Calculated properties

Formula & Space group & Theory & Remark & Result \\
\hline
BiSbTe3 & P2_1/m, No. 11 & PET-OMat-S+D3(BJ) (machine-learned potential) & - & unit-cell volume (10 atoms) 328.7 Å³ \\
Ga3Mn5SnTi & Pm, No. 6 & r2SCAN+rVV10 & - & unit cell volume 151.2 Å³; number of formula units Z 1 \\
K2Pb2Se4Sr & C2/m, No. 12 & r2SCAN+rVV10 & - & unit cell volume 580.1 Å³; number of atoms in the cell 18; volume per atom 32.23 Å³ \\
Sc6CuAs2 & P-62m & r2SCAN & - & volume of the conventional unit cell 181.2 Å³; number of atoms in the cell 9 \\
Sr2TiCrO6 & P1 & PBE+U & - & cell volume V 119.8 Å³; number of formula units Z 1 \\
Sb2Se2Te & R3m, No. 160 & PBE+D3 & - & volume of the unit cell (hexagonal axes) 431.8 Å³; number of formula units Z 3 \\
Al2Br6CdCl2 & P-3, No. 147 & r2SCAN+rVV10 & - & unit cell volume (Z = 1) 349.6 Å³ \\
Ru3W5 & Cmmm, No. 65 & optB88-vdW & - & conventional cell volume 246.0 Å³; number of atoms in the cell 16 \\
GeHf3O8 & Amm2, No. 38 & PBE & - & unit cell volume (Z = 4) 575.6 Å³ \\
Cu3Te2 & P4mm, No. 99 & PBEsol & - & cell volume V 93.99 Å³; number of formula units Z 1; volume per atom 18.80 Å³ \\
MgYFe4 & F-43m & HSE12s & doubtful & unit-cell volume 441.4 Å³; number of formula units Z 4 \\
SeTi2 & P6_3/mmc, No. 194 & PET-OMAD-S (machine-learned potential) & - & unit cell volume (6 atoms) 101.2 Å³; volume per atom 16.87 Å³ \\
Co3CrLiS5 & R-3m, No. 166 & r2SCAN & - & cell volume (hexagonal axes) 1027 Å³; number of formula units Z 6 \\
C6NbSi3Ti2 & P3m1, No. 156 & LDA & - & cell volume V (12 atoms) 138.5 Å³ \\
CoNiSb6 & C2/m, No. 12 & PET-OMat-S (machine-learned potential) & - & unit-cell volume (Z = 4) 772.8 Å³ \\
half-Heusler PdSbY & F-43m, No. 216 & PBEsol & - & unit cell volume 276.0 Å³; number of formula units Z 4 \\
Ni5Pt2Si3 & Cmc21 & r2SCAN & - & conventional cell volume 483.2 Å³; number of atoms in the cell 40 \\
rock-salt lanthanum phosphide & Fm-3m, No. 225 & PBE & - & unit cell volume 222.9 Å³; number of formula units Z 4; volume per atom 27.87 Å³ \\
Cd3HgS3Te & Cm, No. 8 & PET-MAD-S 1.6 (machine-learned potential) & - & volume of the conventional unit cell 443.5 Å³; number of formula units Z 2 \\
AgSn2Y & P4/mmm, No. 123 & r2SCAN & - & conventional cell volume 93.93 Å³; number of atoms in the cell 4 \\
LiCdGe & P-6m2 & r2SCAN & - & cell volume 173.4 Å³; number of formula units Z 3 \\
α-copper indium diselenide & - & LDA & - & unit-cell volume (16 atoms) 372.2 Å³; volume per atom 23.26 Å³ \\
Ge6Ir7Sc4 & Im-3m, No. 229 & r2SCAN & - & unit cell volume 540.6 Å³; number of atoms in the cell 34 \\
C2GeSi & R3m, No. 160 & PBE & - & unit cell volume (hexagonal axes, 12 atoms) 136.1 Å³ \\
CoPtW & Imm2, No. 44 & HSE06 & - & cell volume 80.94 Å³; number of formula units Z 2; volume per atom 13.49 Å³ \\
MgN2V & P6_3/mmc, No. 194 & PET-OMat-S (machine-learned potential) & - & volume of the unit cell (Z = 2) 73.86 Å³ \\
Li5Zn & P-62m, No. 189 & PET-MAD-S 1.6 (machine-learned potential) & - & conventional cell volume (6 atoms) 105.1 Å³; volume per atom 17.52 Å³ \\
C3PbZr4 & R-3m, No. 166 & r2SCAN & - & volume of the conventional unit cell (hexagonal axes, Z = 3) 381.1 Å³ \\
B2 HfRu & - & LDA & - & volume of the unit cell 32.21 Å³; number of atoms in the cell 2 \\
Ba2PbSe3SrTe & Pm, No. 6 & PBEsol & - & volume of the conventional unit cell (Z = 1) 268.6 Å³; volume per atom 33.58 Å³ \\
Bi4CaMg5 & P-3m1, No. 164 & PET-MAD-S 1.6 (machine-learned potential) & - & conventional cell volume 291.6 Å³; number of atoms in the cell 10 \\
HfIrNi2 & P4/mmm, No. 123 & r2SCAN & - & volume of the unit cell (Z = 1) 54.56 Å³ \\